Calculated properties

## BaMg2Ga2N4 (Cm)
r2SCAN results
avg. Bader vol. (Ba): 21.8 Å3
avg. Bader vol. (Mg): 5.3 Å3
avg. Bader vol. (Ga): 10.1 Å3
avg. Bader vol. (N): 16.9 Å3

## TaAs2(20-1) [C2/m]/PrN(100) [Fm-3m] interface
r2SCAN+rVV10 results
remark: this method failed a lab check: work of separation
W_sep: 1.06 J/m2

## BaSnZnSb2 (Cc), neutral Ba vacancy, 30-atom cell
r2SCAN results
average outward movement of the atoms coordinating the defect site: -0.035 Å
largest displacement of a host atom: 0.219 Å

## MnNi9Cu2 (P4/mmm)
r2SCAN results
avg. Bader vol. (Mn): 9.9 Å3
avg. Bader vol. (Ni): 11.0 Å3
avg. Bader vol. (Cu): 10.5 Å3